derived from HSE06, and from the study of self-trapping (r²SCAN, with the carrier's self-interaction removed), with any spin-orbit correction predicts that beta-dibarium titanate has a calculated Eg (incl. any SOC shift) − small electron polaron level depth of 3.75 eV.